Crystal & Space group & Case & Theory & Result \\
\hline
elpasolite Cs$_2$AgBiBr$_6$ & - & Cd$_{Ag}$, substituted fraction x = 1/4 & r²SCAN & calculated gap between filled and empty levels 0.000 eV \\
GaB$_2$As$_3$ & Cm, monoclinic & V$_{As}$ (q = 0) (3-fold site), supercell size: 30 atoms & PBE+D3 & calculated gap between filled and empty levels 0.000 eV \\
hexagonal WSi$_2$ & - & vanadium-for-tungsten substitution, substituted fraction x = 1/9 & r2SCAN+rVV10 & calculated gap between filled and empty levels 0.000 eV \\
ordered Sb$_2$Se$_{1.5}$Te$_{1.5}$ & P$\bar{1}$, triclinic & Pb$_{Sb}$ (site 2 of 2), substituted fraction x = 1/12 & rev-vdW-DF2 & calculated gap between filled and empty levels 0.000 eV \\
BeZn$_3$S$_4$ & P3m1, trigonal & Cl$_{S}$ (site 2 of 4), substituted fraction x = 1/16 & GGA-PBEsol & calculated gap between filled and empty levels 0.000 eV \\
W$_2$Mo$_2$Se$_5$Te$_3$ & P3m1, trigonal & Cu$_{i}$ (q = 0), supercell size: 36 atoms & rev-vdW-DF2 & calculated gap between filled and empty levels 0.000 eV \\
HfSi$_2$N$_4$ & Cc, monoclinic & C$_{N}$ (site 1 of 4), substituted fraction x = 1/16 & HSE06@PBE & calculated gap between filled and empty levels 1.611 eV; largest spin moment on one atom 0.188 μB \\
HfSSe & P3m1, trigonal & Bi$_{Se}$, 25% Bi-doped & WC & calculated gap between filled and empty levels 0.000 eV \\
ordered Ga$_{0.5}$Al$_{0.5}$As & P3m1, trigonal & Ti$_{Ga}$ (site 3 of 3), substituted fraction x = 1/9 & GGA-PBE & calculated gap between filled and empty levels 0.000 eV \\
Hf$_3$SnSe$_2$S$_6$ & - & sheet & RPBE & calculated gap between filled and empty levels 0.089 eV \\
In$_3$PAsSb & Imm2, orthorhombic & V$_{P}$ (q = 0), supercell size: 30 atoms & WC & calculated gap between filled and empty levels 0.000 eV \\
tetragonal perovskite PbTiO$_3$ & - & P$_{O}$ (next to 2 Ti), +2% equibiaxial strain parallel to (001), P doping level 4.17% & B3LYP & calculated gap between filled and empty levels 1.174 eV; net spin moment of the cell 1 μB; largest spin moment on one atom 0.304 μB \\